{"formula": "GaAlSb2", "sg": "R3m", "xc": "PET-OMAD-S (machine-learned potential)", "min. optical phonon freq. at Γ (imag. as negative) [cm⁻¹]": 37.96, "mean linear expansion coefficient α at 300 K [ppm/K]": 3.736, "CTE perpendicular to c at 300 K [ppm/K]": 9.672, "linear thermal expansion coefficient parallel to the c axis at 300 K [ppm/K]": -8.135, "overall Grueneisen parameter (T = 300 K)": 0.392, "C_p(300 K) [J/(mol K)]": 93.68}